MgAg2GeSe4 (No. 121); GGA-PBEsol; unit cell volume: 404.9 Å³; number of atoms in the cell: 16
rubidium scandium silver fluoride Rb2ScAgF6 (No. 148); GGA-PBEsol; unit cell volume (hexagonal axes): 505.8 Å³; number of formula units Z: 3; volume per atom: 16.86 Å³
titanium molybdenum silicide TiMoSi2 (No. 71); rev-vdW-DF2; unit cell volume: 116.3 Å³; number of formula units Z: 2; volume per atom: 14.53 Å³
tungsten chromium silicide WCr2Si6 (No. 69); r²SCAN; unit cell volume (36 atoms): 443.2 Å³
Tl2HgSiSe4 (I-42m); r²SCAN; unit cell volume (16 atoms): 513.6 Å³; volume per atom: 32.10 Å³
intermetallic Co13Ni3 (No. 38); r²SCAN; unit cell volume (Z = 2): 339.8 Å³; volume per atom: 10.62 Å³
lanthanum manganese germanide LaMn2Ge2 (No. 69); GGA-PBEsol; unit cell volume (Z = 4): 349.2 Å³; volume per atom: 17.46 Å³
BaMgSnS4 (I-4); r2SCAN+rVV10; unit cell volume: 385.8 Å³; number of atoms in the cell: 14; volume per atom: 27.56 Å³
Tl3Ga3Se4Te2 (Cm); r2SCAN+D3(BJ); unit cell volume (Z = 2): 714.3 Å³
LiYTeSe (R3m); GGA-PBEsol; unit cell volume (hexagonal axes, 12 atoms): 297.4 Å³
In3Al2P3As2 (No. 44); GFN1-xTB (tight binding); unit cell volume: 491.6 Å³; number of atoms in the cell: 20
lead carbide Pb2C (No. 225); vdW-DF-cx; unit cell volume: 282.9 Å³; number of atoms in the cell: 12
rock-salt zirconium mononitride (No. 225); PET-MAD-S 1.6 (machine-learned potential); unit cell volume (8 atoms): 97.31 Å³
HfZr2GeO8 (I-42m); r²SCAN; unit cell volume: 262.2 Å³; number of formula units Z: 2
intermetallic NiSn (No. 59); r²SCAN; unit cell volume: 66.28 Å³; number of atoms in the cell: 4
lead zirconium oxide (PbZrO3) (No. 161); r²SCAN; unit cell volume (hexagonal axes, 30 atoms): 437.4 Å³
GeHfO4 (Cmmm); MACE-MPA-0 (machine-learned potential); unit cell volume: 134.3 Å³; number of formula units Z: 2
Ba6Se3S2 (No. 5); GGA-PBEsol; unit cell volume (Z = 2): 811.1 Å³
tantalum titanium silicide TaTiSi4 (No. 22); PET-OMat-S (machine-learned potential); unit cell volume: 346.7 Å³; number of atoms in the cell: 24
intermetallic Nb2RuCu (No. 123); GGA-PBEsol; unit cell volume: 60.52 Å³; number of atoms in the cell: 4
BiZr7W16O64 (P1); r²SCAN; unit cell volume: 3122 Å³; number of atoms in the cell: 176; volume per atom: 17.74 Å³
K4Na2PBi (Amm2); GGA-PBEsol; unit cell volume: 547.4 Å³; number of formula units Z: 2
intermetallic HfNbCu2Sn4 (No. 99); r²SCAN; unit cell volume (8 atoms): 153.5 Å³; volume per atom: 19.19 Å³
strontium orthogermanate (Sr2GeO4) (No. 70); rigid-ion Morse (force field); unit cell volume: 932.0 Å³; number of atoms in the cell: 56
potassium silver vanadium selenide K2AgVSe4 (No. 70); GGA-PBE; unit cell volume (Z = 8): 1950 Å³
KSbO3 (P-31m); r²SCAN; unit cell volume (Z = 2): 165.9 Å³
InB4AlSb6 (No. 8); GGA-PBE; unit cell volume (24 atoms): 550.5 Å³
Sc3AlSe3S3 (No. 146); HSE; unit cell volume (hexagonal axes, 30 atoms): 649.8 Å³; volume per atom: 21.66 Å³
Cs2KMoBr3Cl3 (No. 42); HSE; unit cell volume (Z = 4): 1410 Å³
intermetallic PaRu (No. 63); GGA-PBE; unit cell volume (8 atoms): 166.3 Å³; volume per atom: 20.79 Å³
Sn4Se3S (No. 6); r2SCAN+rVV10; unit cell volume: 212.5 Å³; number of formula units Z: 1; volume per atom: 26.56 Å³
intermetallic MnFe2Pt2Co5 (No. 123); r²SCAN; unit cell volume (Z = 1): 123.4 Å³